First-principles data

- Al4NP2As (space group Pmm2): LDA electronic density of states near the Fermi level (within about 0.2 eV) 0.030 states/eV per atom
- MgInAl (100) (space group #129), 10.8 Å film: r2SCAN electronic density of states near the Fermi level (within about 0.2 eV) 0.494 states/eV per atom
- VNb₂TaSi₄ (space group #47), at 12 GPa: r2SCAN+rVV10 electronic density of states near the Fermi level (within about 0.2 eV) 0.518 states/eV per atom
- Y₃Ru₂Ni (space group #123), +1% biaxial strain in the (110) plane: optB88-vdW electronic density of states near the Fermi level (within about 0.2 eV) 0.451 states/eV per atom
- Rh₅GaAs (space group #123), on the lattice of Pt5GaAs: rVV10 electronic density of states near the Fermi level (within about 0.2 eV) 1.355 states/eV per atom
- Ni₂Cu₇ (space group #162): r2SCAN electronic density of states near the Fermi level (within about 0.2 eV) 0.507 states/eV per atom
- Mg2Au4AgAl (space group R-3m): HSE06 electronic density of states near the Fermi level (within about 0.2 eV) 0.221 states/eV per atom
- Zn₂Al₃ (space group #166): PBEsol electronic density of states near the Fermi level (within about 0.2 eV) 0.345 states/eV per atom, shear modulus (VRH average) 26.57 GPa, Young's modulus E in the Hill approximation 72.18 GPa, C11 124.3 GPa, C12 65.03 GPa, C13 66.86 GPa